Simulation summary

Nb2Cu3Al (P63/mmc) by r2SCAN => nearest neighbours (Cu–Cu) 2.41 Å, nearest neighbours (Cu–Al) 2.47 Å, nearest neighbours (Nb–Cu) 2.85 Å
LaRuAsN (P4/nmm) by r2SCAN => nearest neighbours (As–N) 1.88 Å, nearest neighbours (La–N) 2.36 Å, nearest neighbours (Ru–As) 2.39 Å
Sc₃Rh₄Cu (R3̄m, No. 166) by r2SCAN => nearest neighbours (Sc–Rh) 2.60 Å, nearest neighbours (Rh–Cu) 2.70 Å
PdB₂O₄ (I4̄2d, No. 122) by r2SCAN => nearest neighbours (B–O) 1.45 Å, nearest neighbours (Pd–O) 1.98 Å